Hf3TaC4 (R-3m, No. 166) by r2SCAN meta-GGA → unit cell volume (hexagonal axes) 290.4 Å³, number of formula units Z 3
TiMn2 Laves phase by PET-OMAD-S (machine-learned potential) → unit cell volume 146.0 Å³, number of formula units Z 4
VHfSi2 (P2_1/m, No. 11) by PET-MAD-S 1.6 (machine-learned potential) → unit cell volume (Z = 2) 119.8 Å³, volume per atom 14.97 Å³
KSrSb (P6_3/mmc, No. 194) by optB86b-vdW → unit cell volume (Z = 2) 205.8 Å³
Cs2ZnBiH (P2_1/m, No. 11) by r²SCAN+rVV10 → unit cell volume (10 atoms) 361.2 Å³
Pd2GeP (Pmc2_1, No. 26) by r2SCAN meta-GGA → unit cell volume 126.0 Å³, number of formula units Z 2
NbNiAl2 (I4/mmm) by r2SCAN meta-GGA → unit cell volume 114.9 Å³, number of formula units Z 2
Ca2Tl2S2BrCl (Pm) by rev-vdW-DF2 → unit cell volume 228.1 Å³, number of formula units Z 1
Mg2Sc2Ti5V6N15 (C2/m, No. 12) by r2SCAN meta-GGA → unit cell volume 573.6 Å³, number of formula units Z 2, volume per atom 9.560 Å³
YBiO3 (Cc, No. 9) by r2SCAN meta-GGA → unit cell volume (Z = 4) 328.8 Å³
CaRhN (P4_2/mmc, No. 131) by DFT (PBEsol) → unit cell volume 93.54 Å³, number of formula units Z 2, volume per atom 15.59 Å³
EuCd(CO3)2 (R-3, No. 148) by r2SCAN meta-GGA → unit cell volume (hexagonal axes) 384.9 Å³, number of formula units Z 3
LaCuAs2 (C2/m, No. 12) by r2SCAN meta-GGA → unit cell volume 336.3 Å³, number of formula units Z 4
KGaH4 (Pnma, No. 62) by r2SCAN meta-GGA → unit cell volume 355.2 Å³, number of atoms in the cell 24
Mn4FeAl2O (P-3m1) by SevenNet-0 (machine-learned potential) (remark: doubtful: it relaxed to a cell whose proportions differ from the given one's by over 8%) → unit cell volume 103.4 Å³, number of atoms in the cell 8
Mg2PbSe2Te (Cmc2_1, No. 36) by HSE06 hybrid DFT → unit cell volume (24 atoms) 761.3 Å³